First-principles data

1. cubic PdBaO<sub>3</sub> in Pm-3m, cubic: r2SCAN conventional cell volume 66.72 Å³, number of atoms in the cell 5, volume per atom 13.34 Å³
2. K2Mn(SO4)2·2H2O in P-1: vdW-DF2 volume of the conventional unit cell 473.5 Å³, number of atoms in the cell 38
3. tetragonal CdMg<sub>3</sub>Te<sub>4</sub> in P-4m2, tetragonal: PBE0-1/3 unit-cell volume 271.0 Å³, number of formula units Z 1
4. orthorhombic Cd<sub>3</sub>BeTeS<sub>3</sub> in Amm2, orthorhombic: r2SCAN (remark: doubtful: two programs disagree under PBEsol) conventional cell volume (Z = 2) 393.3 Å³, volume per atom 24.58 Å³
5. monoclinic Ge<sub>3</sub>Si<sub>3</sub>N<sub>8</sub> in Pm, monoclinic: PBEsol unit cell volume 161.3 Å³, number of formula units Z 1
6. hexagonal cadmium(II) sulfide: SevenNet-0 (machine-learned potential) volume of the unit cell (4 atoms) 105.1 Å³
7. orthorhombic AlCuMg<sub>2</sub> in Amm2, orthorhombic: PET-OMAD-S (machine-learned potential) unit cell volume 138.9 Å³, number of formula units Z 2
8. tetragonal SnSrLi<sub>2</sub>Te<sub>4</sub> in I-42m, tetragonal: PBEsol unit-cell volume (Z = 2) 492.2 Å³
9. PtTa2S6 in C2/m: rev-vdW-DF2 unit cell volume (18 atoms) 344.8 Å³
10. Ag2AlInTe4 in I-4: PET-MAD-S 1.6 (machine-learned potential) volume of the unit cell 517.3 Å³, number of atoms in the cell 16
11. cubic Ag<sub>7</sub>Li in Fm-3m, cubic: LDA volume of the unit cell 503.5 Å³, number of formula units Z 4, volume per atom 15.74 Å³
12. tetragonal Zn<sub>5</sub>Cu<sub>3</sub>Sr<sub>2</sub> in P-4m2, tetragonal: r2SCAN cell volume V 190.2 Å³, number of atoms in the cell 10
13. cubic zirconium monocarbide: MS2 cell volume 103.3 Å³, number of formula units Z 4
14. hexagonal diamond tin: vdW-DF2 volume of the conventional unit cell 161.6 Å³, number of atoms in the cell 4
15. Pt in Fm-3m: r2SCAN volume of the unit cell 61.62 Å³, number of atoms in the cell 4
16. rhombohedral Zn<sub>5</sub>S<sub>3</sub>Se<sub>2</sub> in R3m, rhombohedral: r2SCAN volume of the conventional unit cell (hexagonal axes) 623.6 Å³, number of atoms in the cell 30
17. rhombohedral Pb<sub>2</sub>CaSb<sub>2</sub> in R-3m, rhombohedral: r2SCAN unit-cell volume (hexagonal axes) 505.1 Å³, number of formula units Z 3, volume per atom 33.67 Å³
18. trigonal NbAuMnS<sub>4</sub> in P3m1, trigonal: r²SCAN+rVV10 unit cell volume 129.9 Å³, number of formula units Z 1
19. La2SiO4(CO3) in P-1: r2SCAN cell volume (Z = 2) 283.6 Å³
20. monoclinic MoWTe<sub>4</sub> in Cm, monoclinic: LDA conventional cell volume (12 atoms) 295.2 Å³
21. rhombohedral Al<sub>3</sub>FeSc<sub>2</sub> in R-3m, rhombohedral: PBE conventional cell volume (hexagonal axes, Z = 3) 306.3 Å³
22. rhombohedral Ga<sub>2</sub>Ni<sub>2</sub>Li<sub>2</sub>Si in R-3m, rhombohedral: PBEsol unit cell volume (hexagonal axes) 251.4 Å³, number of atoms in the cell 21
23. hexagonal V<sub>5</sub>Mg<sub>3</sub>B<sub>12</sub> in P-6m2, hexagonal: r2SCAN cell volume (20 atoms) 185.6 Å³, volume per atom 9.280 Å³
24. rhombohedral PbAl<sub>2</sub>BaO<sub>6</sub> in R-3, rhombohedral: vdW-DF2 unit cell volume (hexagonal axes, 30 atoms) 491.2 Å³